Simulation summary

crystal  symmetry  theory  result
KCu2Se2  I4/mmm  r²SCAN  electrons per atom (filled shells, K 3p) 6.0; band centre from the Fermi level (filled shells, K 3p) -14.37 eV; electrons per atom (filled shells, Cu 3d) 9.7; band centre from the Fermi level (filled shells, Cu 3d) -2.33 eV; electrons per atom (filled shells, Se 4p) 5.0; band centre from the Fermi level (filled shells, Se 4p) -3.21 eV
AgNO3  R3c  r²SCAN shifted to the HSE06 gap  onset of direct absorption at 1 per μm 3.78 eV; calculated onset above band gap 0.20 eV; onset of direct absorption at 10 per μm 4.16 eV; direct absorption at 589 nm 0.00 per μm; efficiency of an ideal solar cell 0.5 μm thick by direct absorption 0.3 %